Computed values

Calculations on Cmcm TlI(010) on P63/mmc MoSe2(0001) with r2SCAN+rVV10 with HSE06 band edges yield a valence offset (film less substrate) of 0.0525 eV and a conduction offset (film less substrate) of 0.901 eV.
Calculations on the orthorhombic SrZrO3(001)/ZnRh2O4(110) heterojunction, lattice match 2 with r2SCAN+rVV10 with HSE06 band edges yield a valence offset (film less substrate) of -1.57 eV and a conduction offset (film less substrate) of 0.795 eV.